Simulation summary

rhombohedral LaCoNi₂Ga₄ (space group #166) by DFT (r2SCAN) → partial DOS of La 5d states at EF per eV and La atom 0.73, partial DOS of La 4f states at EF per eV and La atom 0.12, partial DOS of Co 3d states at EF per eV and Co atom 0.70, partial DOS of Ni 3d states at EF per eV and Ni atom 0.46, partial DOS of Ga 4s states at EF per eV and Ga atom 0.033, partial DOS of Ga 4p states at EF per eV and Ga atom 0.25
rhombohedral Sc₂GeBr₂ (space group #166), evaluated at temperature T = 300 K by r2SCAN+rVV10 → frequency at which the normalised accumulated lattice thermal conductivity reaches 50% 60 cm^-1, frequency at which the normalised accumulated lattice thermal conductivity reaches 90% 124 cm^-1
ScGa₃ contact on InP (100) by DFT (r2SCAN) → interfacial energy σ 0.34 J m⁻²
monoclinic Cu₂MgSiTe₃S (space group #8) by r2SCAN and r2SCAN+rVV10 (remark: signs depend on the cell's orientation) → r62 Pockels coefficient 0.97 pm/V, r31 Pockels coefficient 0.85 pm/V, r21 Pockels coefficient 0.78 pm/V, r11 Pockels coefficient 0.61 pm/V